{"compound": "ZrTiAg", "space_group": "I4mm", "method": "PBEsol+DMFT", "electronic heat capacity coefficient γ [mJ/(mol K²)]": 4.335}